With r2SCAN+rVV10, we obtain for amorphous 24.2Al₂O₃–46HfO₂–29.8ZrO₂ (mol%) (remark: a learned potential made the glass) a minimum thermal conductivity at 300 K (Cahill-Pohl model) of 1.1 W m-1 K-1, a κ_min (Cahill-Pohl, high-T limit) of 1.3 W m-1 K-1, a longitudinal sound velocity of 5.78 km/s and a v_T of 3.02 km/s.
Calculations on CeFeF₆ [Fm3̄m] with r2SCAN+U yield a CBM effective mass of 11.00 m₀.
Calculations on NaFe₄N₄ [R3̄m] with r2SCAN+DMFT at 600 K with a fixed double counting yield a percentage of magnetic-ion-derived states at the poorer edge of the DMFT gap E_g, reported as 0 if E_g is zero or set by a wide band of 0.00 %.
Calculations on Ba₃P₆O₆N₈ [P3̄] with GW (G0W0@r2SCAN) yield a theoretical minimum vertical gap between the valence and conduction bands of 6.98 eV, a quasi-particle pole strength at the valence band top of 0.80, a QP renormalization factor Z_CBM of 0.85, a theoretical SOC-corrected band gap of 6.98 eV and a theoretical smallest same-k valence-to-conduction gap with SOC of 6.98 eV.
With r2SCAN with HSE06 band edges, we obtain for Sb replacing Ge in TiGeO₄ [Cmmm] (in the growth that favours it most) (remark: further charges may be stable) an E_form at the VBM (q = +1) of -2.42 eV and an E_form at the VBM (q = 0) of 0.36 eV.
Calculations on Ti₆FeAs₂ [P6̄2m] with DFT-r2SCAN (remark: With all its spins parallel, the crystal lies 0.79 meV per spin above this order in r2SCAN, which is far more than in the model. So its spins don't follow the model, and none of these values can be relied on) yield a paramagnetic Curie–Weiss temperature of 316 K.
With r2SCAN+rVV10 shifted to the HSE06 gap, we obtain for C₈H₁₂FeN₂O₄S [Pmc2₁] an E_onset (direct absorption, α = 1/μm) of 5.45 eV, a theoretical absorption onset energy minus bandgap of 1.53 eV, an E_onset (direct absorption, α = 10/μm) of 7.12 eV, a direct absorption coefficient at 589 nm of 0.00 per μm and an ideal solar cell efficiency η (thickness L = 0.5 μm, direct absorption) of 0.0 %.
Calculations on Cs₃PO₃S [P2₁/m] with DFT-r2SCAN yield a density of states effective mass for electrons of 0.44 m₀, an effective density of states at the conduction band edge at 300 K of 7.3e+18 per cm³, a ΔE to next CB of 0.42 eV, a hole effective mass of 11 m₀, a hole density-of-states effective mass of 8.4 m₀ and a N_V (300 K) of 6.1e+20 per cm³.
With DFT-r2SCAN, we obtain for MnInZrS3 [Cmcm] an E_f of -1.18 eV per atom.
With DFT-r2SCAN, we obtain for V8Mo4Cr [C2/m] a shortest V–Cr bond length of 2.52 angstrom, a shortest V–Mo bond length of 2.54 angstrom, a first-neighbor distance r(Mo–Mo) of 2.57 angstrom and a first-neighbor distance r(V–V) of 2.58 angstrom.
Calculations on ordered AlSb₀.₅P₀.₅ [I4̄2d] with r2SCAN+rVV10 yield a lattice thermal conductivity along the a axis at 300 K from the Boltzmann transport equation with r2SCAN of 32.69 W m-1 K-1, a lattice thermal conductivity along the b axis at 300 K (BTE, r2SCAN) of 32.69 W m-1 K-1, a κ_L along c at 300 K (r2SCAN-BTE) of 30.23 W m-1 K-1, a Λ at κ_cum/κ_L = 0.5 (r2SCAN phonon BTE, 300 K) of 544.0 nm, an average lattice thermal conductivity κ_L at 300 K without isotope scattering (Boltzmann transport equation, r2SCAN) of 32.25 W m-1 K-1 and a four-phonon (4ph) share of scattering among the phonons responsible for heat transport at 300 K from the Peierls–Boltzmann equation in r2SCAN of 7.5 %.
Calculations on BaSiTeO₆ [P312] with DFT-r2SCAN yield an E_f of -2.29 eV per atom.
Calculations on ZrRhCu₂ [I4̄m2] with DFT-r2SCAN yield a plasma frequency ω_p of 4.25 eV, an rms Fermi velocity ⟨v_F²⟩^(1/2) of 4.80 ×10⁵ m/s, an interconnect figure of merit ρλ of 14.0 ×10⁻¹⁶ Ω m², a plasma frequency along the direction where it is lowest of 4.19 eV, a largest principal value of ω_p of 4.28 eV and a figure of merit ρλ along the optimal transport axis of 14.0 ×10⁻¹⁶ Ω m².
With DFT-r2SCAN, we obtain for the (100) surface of YPd2In [Fm-3m] (ending in half a plane of Pd over YIn) a direction-averaged surface stress (tensile positive) of 0.9 N/m.
With DFT-r2SCAN, we obtain for Sr₂CaPtO₆ [P2₁/c] (at 600 K) a lattice heat conductivity of 1.4 W m-1 K-1, an isotopically pure lattice thermal conductivity of 1.4 W m-1 K-1, a κ_ph with boundary scattering for 100 nm grains of 1.2 W m-1 K-1, a lattice thermal diffusivity of 0.50 mm²/s, a C_V of 2.83 MJ/(m³ K) and a mode-heat-capacity-weighted average anharmonic linewidth as a percentage of frequency of 6.8.
Calculations on the (110) surface of Sr3BeN2O [P4/mmm] (13.2 Å film) with DFT-PBEsol yield a surface energy of 0.59 J m⁻².
With MACE-MPA-0 (machine-learned potential), we obtain for BaLaMnO4 [I4mm] a wavenumber of the lowest-lying optical phonon at the Brillouin zone centre (negative if imaginary) of 45.30 cm-1.
With DFT-PBEsol, we obtain for Ba4CdSb3O12 [Im-3m] an average volume per atom of 14.5 Å³ per atom.
Calculations on InP(110) [F4̄3m]/GaSb(110) [F4̄3m] with r2SCAN+rVV10 with HSE06 band edges yield a valence-band edge of InP above that of GaSb of -1.06 eV and a conduction-band edge of InP above that of GaSb of -0.296 eV.
With r2SCAN+rVV10, we obtain for Fm-3m CoSi2(110) on C2/m As2Te3(001) (remark: this method failed a lab check: work of separation) a work of separation of 1.22 J m⁻².
Calculations on C₅H₈BrIN₂OSe [P1̄] with HSE06+D3(BJ) yield a bulk modulus B_0 of 13 GPa.
Calculations on the (10-6) surface of Sb(N3)Cl4 [P21/c] with r2SCAN+rVV10 (remark: perhaps lowered by a distortion) yield a surface energy of 0.11 J m⁻².
Calculations on NaMnAs₂O₇ [C2] with r2SCAN+U yield an E_hull of 0.0 meV per atom and a density ρ of 4.21 g/cm^3.
Calculations on Li₈SnO₆ [R3̄] (at 300 K) with DFT-r2SCAN yield a frequency at which the normalised accumulated lattice thermal conductivity for 100 nm crystallites reaches 50% of 93 cm-1 and a frequency at which the normalised accumulated lattice thermal conductivity for 100 nm crystallites reaches 90% of 294 cm-1.
Calculations on AgScF₆ [Fm3̄m] with DFT-r2SCAN yield a theoretical energy gap of 1.59 eV.
Calculations on CuGa2Te4 [P-42m] with r2SCAN+rVV10 yield an average volume per atom of 28.9 Å³ per atom.
Calculations on Co₂RhPd [P4/mmm] with DFT-r2SCAN yield a site-resolved magnetic moment (Co) of 2.24 μB, a site-resolved magnetic moment (Rh) of 0.94 μB and a site-resolved magnetic moment (Pd) of 0.36 μB.
Calculations on LuAl [Pm3̄m] (-1.6% uniaxial strain along [001]) with DFT-PBEsol (remark: without LO-TO splitting) yield a highest optical phonon frequency at Γ of 241 cm-1.
Calculations on DyPS₄ [I4₁/acd] with DFT-r2SCAN yield a specific heat capacity at constant volume c_V (T = 298 K) of 0.399 kJ/(kg K).
With DFT-r2SCAN, we obtain for Y₃ZrN₄ [Cmmm] a particle elongation (Gibbs–Wulff construction) of 1.03, a flatness of the Wulff polyhedron of 1, a mean specific surface energy of the Wulff polyhedron of 1.225 J m⁻², an energy of formation of a 5 nm nanocrystal of -1.812 eV per atom and a Wulff crystal sphericity of 0.81.
Calculations on zinc-blende BeSe [F4̄3m] (carriers: holes) with a model fitted to full electron-phonon transport (PBEsol, on bands fitted to HSE06's, with spin-orbit coupling) yield an optimal orientation-averaged p-type S²σ from a model fitted to full e-ph matrix elements of 23 μW/(cm K²).
With r2SCAN+rVV10, we obtain for Rb₄MgO₃ [P2₁/c] a density ρ of 3.95 g/cm^3 and a cohesive energy of 3.24 eV per atom.